{"formula": "Ca3Cu3Ga8", "sg": "C2/m, no. 12", "xc": "r²SCAN", "free-carrier plasma energy without interband screening [eV]": 4.41, "minimum Drude plasma frequency over polarization directions [eV]": 3.76, "energy of the lowest plasmon mode [eV]": 13.54, "−ε′/ε″ (633 nm)": 0.60, "total solar absorptance of an opaque surface [%]": 32, "daylight transmittance of a 10 nm film [%]": 21}
{"formula": "awaruite (FeNi3)", "xc": "r²SCAN", "free-carrier plasma energy without interband screening [eV]": 6.76, "energy of the lowest plasmon mode [eV]": 11.56, "−ε′/ε″ (633 nm)": 0.43, "total solar absorptance of an opaque surface [%]": 32, "daylight transmittance of a 10 nm film [%]": 15, "average imaginary part of the interband relative permittivity (800–2500 nm)": 25}
{"formula": "Y5RhGa2", "sg": "Pbam, no. 55", "xc": "r²SCAN", "free-carrier plasma energy without interband screening [eV]": 2.06, "minimum Drude plasma frequency over polarization directions [eV]": 1.91, "energy of the lowest plasmon mode [eV]": 12.93, "−ε′/ε″ (633 nm)": 0.11, "total solar absorptance of an opaque surface [%]": 45, "daylight transmittance of a 10 nm film [%]": 30}
{"formula": "La2CoAl8", "sg": "P4/mmm, no. 123", "xc": "r²SCAN", "free-carrier plasma energy without interband screening [eV]": 4.39, "minimum Drude plasma frequency over polarization directions [eV]": 2.61, "energy of the lowest plasmon mode [eV]": 14.54, "total solar absorptance of an opaque surface [%]": 40, "daylight transmittance of a 10 nm film [%]": 16, "hyperbolic bandwidth [eV]": 0.00}